Calculated properties

trigonal ZrGe2O6 [P-31m, trigonal] | DFT (r2SCAN) | isochoric heat capacity (50 K): 12.6 J/(mol K) | isochoric heat capacity (100 K): 47.7 J/(mol K) | isochoric heat capacity (200 K): 117.9 J/(mol K) | isochoric heat capacity (298 K): 159.3 J/(mol K) | isochoric heat capacity (600 K): 204.3 J/(mol K) | isochoric heat capacity (1000 K): 216.9 J/(mol K)
TiCr2AlC2 [P63/mmc] | DFT (r2SCAN) | isochoric heat capacity (50 K): 6.0 J/(mol K) | isochoric heat capacity (100 K): 36.0 J/(mol K) | isochoric heat capacity (200 K): 84.6 J/(mol K) | isochoric heat capacity (298 K): 110.4 J/(mol K) | isochoric heat capacity (600 K): 137.4 J/(mol K) | isochoric heat capacity (1000 K): 145.2 J/(mol K)
hexagonal calcium cadmium germanide (CaCdGe) [P-62m, hexagonal] | DFT (r2SCAN) | isochoric heat capacity (50 K): 28.8 J/(mol K) | isochoric heat capacity (100 K): 54.9 J/(mol K) | isochoric heat capacity (200 K): 68.7 J/(mol K) | isochoric heat capacity (298 K): 72.0 J/(mol K) | isochoric heat capacity (600 K): 74.1 J/(mol K) | isochoric heat capacity (1000 K): 74.7 J/(mol K)
Sr3(BO3)2 [R-3c] | DFT (r2SCAN) | isochoric heat capacity (50 K): 38 J/(mol K) | isochoric heat capacity (100 K): 96 J/(mol K) | isochoric heat capacity (200 K): 157 J/(mol K) | isochoric heat capacity (298 K): 191 J/(mol K) | isochoric heat capacity (600 K): 240 J/(mol K) | isochoric heat capacity (1000 K): 260 J/(mol K)
VNICl3 [P-1] | r2SCAN+U+rVV10 | isochoric heat capacity (50 K): 43.2 J/(mol K) | isochoric heat capacity (100 K): 79.2 J/(mol K) | isochoric heat capacity (200 K): 114.6 J/(mol K) | isochoric heat capacity (298 K): 129.0 J/(mol K) | isochoric heat capacity (600 K): 142.8 J/(mol K) | isochoric heat capacity (1000 K): 147.0 J/(mol K)
orthorhombic Cs(NH3)NH2 [Pnma, orthorhombic] | DFT (r2SCAN) | isochoric heat capacity (50 K): 35.2 J/(mol K) | isochoric heat capacity (100 K): 60.8 J/(mol K) | isochoric heat capacity (200 K): 89.6 J/(mol K) | isochoric heat capacity (298 K): 105.6 J/(mol K) | isochoric heat capacity (600 K): 131.2 J/(mol K) | isochoric heat capacity (1000 K): 152.8 J/(mol K)
monoclinic RbSb2F7 [P21/c, monoclinic] | r2SCAN+rVV10 | isochoric heat capacity (50 K): 71 J/(mol K) | isochoric heat capacity (100 K): 133 J/(mol K) | isochoric heat capacity (200 K): 194 J/(mol K) | isochoric heat capacity (298 K): 219 J/(mol K) | isochoric heat capacity (600 K): 241 J/(mol K) | isochoric heat capacity (1000 K): 246 J/(mol K)
CuScTe2 [R3m] | r2SCAN+rVV10 | isochoric heat capacity (50 K): 40.0 J/(mol K) | isochoric heat capacity (100 K): 72.8 J/(mol K) | isochoric heat capacity (200 K): 91.6 J/(mol K) | isochoric heat capacity (298 K): 96.0 J/(mol K) | isochoric heat capacity (600 K): 98.8 J/(mol K) | isochoric heat capacity (1000 K): 99.6 J/(mol K)